{"compound": "ScPt5Ge", "space_group": "I4/mmm", "method": "r2SCAN", "unit cell volume (28 atoms) [Å³]": 451.6, "volume per atom [Å³]": 16.13}